[PET-OMat-S (machine-learned potential)] Zn6S4SeTe in P3m1: conventional cell volume = 266.5 Å³, number of formula units Z = 1